DFT results

V3B4 (Immm) by DFT-r2SCAN -> thermal pressure slope ∂Pth/∂T along a at 300 K 4.1 MPa/K, temperature derivative of thermal pressure in the b direction at 300 K 5.0 MPa/K, temperature derivative of thermal pressure in the c direction at 300 K 4.4 MPa/K